Computed values

According to r2SCAN meta-GGA, ordered ZrSiTe0.5Se0.5 in P4mm, #99 (+2% biaxial strain in the (110) plane) has a wavenumber of the lowest-lying optical phonon at the Brillouin zone centre (negative if imaginary) of 77.70 cm⁻¹.
At the DFT (PBEsol) level, BaMg2P2O8 in P-3 shows a wavenumber of the lowest-lying optical phonon at the Brillouin zone centre (negative if imaginary) of 61.39 cm⁻¹, an orientationally averaged electronic relative permittivity εr,∞ of 2.505, a polarization-averaged long-wavelength refractive index of 1.583 and a birefringence (ne − no) of 0.005.
According to DFT (PBEsol), Cd1 Zn2 Zr1 in P4/mmm, #123 (on the lattice of MgZrZn2) has a wavenumber of the lowest-lying optical phonon at the Brillouin zone centre (negative if imaginary) of 96.86 cm⁻¹.
According to PET-OMat-S (machine-learned potential), Ag1 Ir1 Ni1 Rh1 in Cmm2, #35 has a wavenumber of the lowest-lying optical phonon at the Brillouin zone centre (negative if imaginary) of -93.49 cm⁻¹.
At the DFT (PBEsol) level, Bi1 Ca1 N1 in Pmmn, #59 shows a wavenumber of the lowest-lying optical phonon at the Brillouin zone centre (negative if imaginary) of 23.28 cm⁻¹.
According to HISS, Al1 Pd1 Rh2 in P4/mmm, #123 has a wavenumber of the lowest-lying optical phonon at the Brillouin zone centre (negative if imaginary) of 137.4 cm⁻¹.
At the DFT (PBEsol) level, B20 RuGe in P213 (-0.5% uniaxial strain along [110]) shows a wavenumber of the lowest-lying optical phonon at the Brillouin zone centre (negative if imaginary) of 117.6 cm⁻¹.
According to DFT (PBEsol), Al2 N7 Sc5 in R-3m, #166 (+1.5% biaxial strain in the (0001) plane) has a wavenumber of the lowest-lying optical phonon at the Brillouin zone centre (negative if imaginary) of 89.81 cm⁻¹, a lattice thermal conductivity at 300 K, averaged over x, y and z of 15.45 W/(m K), an in-plane (⊥ c) lattice thermal conductivity at 300 K of 15.39 W/(m K), a c-axis component of the lattice thermal conductivity tensor at 300 K of 15.57 W/(m K) and an average lattice thermal conductivity of the isotopically pure crystal at 300 K of 15.45 W/(m K).
According to PET-OMAD-S (machine-learned potential), Ti2 Zn1 Zr3 in P4/mmm, #123 has a wavenumber of the lowest-lying optical phonon at the Brillouin zone centre (negative if imaginary) of 81.06 cm⁻¹.
According to Tersoff (force field), hexagonal-diamond germanium in P6_3/mmc, #194 (+2% uniaxial strain along [1-100], other dimensions held) has a wavenumber of the lowest-lying optical phonon at the Brillouin zone centre (negative if imaginary) of 108.5 cm⁻¹.
At the r2SCAN meta-GGA level, Al3 As6 Ga2 In1 in P3m1, #156 shows a wavenumber of the lowest-lying optical phonon at the Brillouin zone centre (negative if imaginary) of 36.93 cm⁻¹, a lattice thermal conductivity at 300 K, averaged over x, y and z of 25.62 W/(m K), an in-plane (⊥ c) lattice thermal conductivity at 300 K of 30.91 W/(m K) and an average lattice thermal conductivity of the isotopically pure crystal at 300 K of 25.92 W/(m K).
At the DFT (PBEsol) level, O8 Pt4 Sr1 in R-3m, #166 (on the lattice of SrNi4O8) shows a wavenumber of the lowest-lying optical phonon at the Brillouin zone centre (negative if imaginary) of -265.2 cm⁻¹.
According to SevenNet-0 (machine-learned potential), Ag2 Ge1 Mg1 Se2 Te2 in C2, #5 (on the lattice of Ag2CdGeSe2Te2) has a wavenumber of the lowest-lying optical phonon at the Brillouin zone centre (negative if imaginary) of 28.82 cm⁻¹.
According to DFT (PBEsol), Pt1 Si1 Ti1 in F-43m, #216 (+0.5% biaxial strain in the (001) plane) has a wavenumber of the lowest-lying optical phonon at the Brillouin zone centre (negative if imaginary) of 255.8 cm⁻¹, a lattice thermal conductivity at 300 K, averaged over x, y and z of 30.68 W/(m K), an in-plane (⊥ c) lattice thermal conductivity at 300 K of 30.41 W/(m K), a c-axis component of the lattice thermal conductivity tensor at 300 K of 31.22 W/(m K) and an average lattice thermal conductivity of the isotopically pure crystal at 300 K of 32.14 W/(m K).
According to r2SCAN meta-GGA, ordered HgSe0.4Te0.6 in R3m, #160 (+1.5% uniaxial strain along [1-100], other dimensions held) has a wavenumber of the lowest-lying optical phonon at the Brillouin zone centre (negative if imaginary) of 15.72 cm⁻¹.
At the HSE06 hybrid DFT level, Al1 Mo1 Ni1 W1 in F-43m, #216 shows a wavenumber of the lowest-lying optical phonon at the Brillouin zone centre (negative if imaginary) of 161.1 cm⁻¹.
According to r2SCAN meta-GGA, ordered In0.75Al0.25P in I-42m, #121 (-2.4% biaxial strain in the (100) plane) has a wavenumber of the lowest-lying optical phonon at the Brillouin zone centre (negative if imaginary) of 75.42 cm⁻¹, an orientationally averaged electronic relative permittivity εr,∞ of 8.855 and a polarization-averaged long-wavelength refractive index of 2.976.
According to EAM (force field), Fe2 Pd1 Pt1 in Cmmm, #65 has a wavenumber of the lowest-lying optical phonon at the Brillouin zone centre (negative if imaginary) of 52.00 cm⁻¹.
At the HSE06 hybrid DFT level, Cu2ZnTiS2Se2 in Fmm2 shows a wavenumber of the lowest-lying optical phonon at the Brillouin zone centre (negative if imaginary) of 65.03 cm⁻¹.
At the r2SCAN meta-GGA level, ordered Mg0.25Cd0.25Zn0.5O in R3m, #160 shows a wavenumber of the lowest-lying optical phonon at the Brillouin zone centre (negative if imaginary) of 44.39 cm⁻¹.
According to PET-OMat-S (machine-learned potential), Nb1 Ni2 Ti1 Zn2 in P-3m1, #164 has a wavenumber of the lowest-lying optical phonon at the Brillouin zone centre (negative if imaginary) of 90.11 cm⁻¹.
At the HSE06+D3 level, SBr in Aea2 (at 4 GPa) shows a wavenumber of the lowest-lying optical phonon at the Brillouin zone centre (negative if imaginary) of 40.34 cm⁻¹.
At the DFT (PBEsol) level, Pb3AsClBr2 in P4/mmm shows a wavenumber of the lowest-lying optical phonon at the Brillouin zone centre (negative if imaginary) of -82.77 cm⁻¹.
At the PET-OMat-S (machine-learned potential) level, Ge1 Mg1 O6 Sc2 in R-3, #148 shows a wavenumber of the lowest-lying optical phonon at the Brillouin zone centre (negative if imaginary) of 222.9 cm⁻¹, a lattice thermal conductivity at 300 K, averaged over x, y and z of 8.851 W/(m K), an in-plane (⊥ c) lattice thermal conductivity at 300 K of 9.447 W/(m K), a c-axis component of the lattice thermal conductivity tensor at 300 K of 7.660 W/(m K) and an average lattice thermal conductivity of the isotopically pure crystal at 300 K of 8.916 W/(m K).